Calculated properties

We ran DFT (r2SCAN) on orthorhombic Pt2BaO4 (Pnma) and found that its unit cell volume (Z = 4) is 443.5 Å³.
We ran DFT (r2SCAN) on monoclinic CsAgN2O6 (C2/m) and found that its unit cell volume is 628.0 Å³ and its number of formula units Z is 4.
When cubic Ta2Ni (Fm-3m) is calculated with DFT (r2SCAN), the unit cell volume is 207.2 Å³ and the number of formula units Z is 4.
We ran MACE-MPA-0 (machine-learned potential) on Pd7Cd (Fm-3m) and found that its unit cell volume (Z = 4) is 512.8 Å³.
We ran DFT-PBEsol on tetragonal InAgAu2 (P4/mmm) and found that its unit cell volume (Z = 1) is 72.87 Å³ and its volume per atom is 18.22 Å³.
When tetragonal PtCoSi (P4/nmm) is calculated with SevenNet-l3i5 (machine-learned potential), the unit cell volume is 77.17 Å³, the number of atoms in the cell is 6 and the volume per atom is 12.86 Å³.
We ran GAM on orthorhombic TiZrSi2O8 (C222) and found that its unit cell volume is 263.3 Å³ and its number of formula units Z is 2.
When tetragonal ZnSc2Si (P4/mmm) is calculated with DFT (LDA), the unit cell volume is 67.67 Å³ and the number of formula units Z is 1.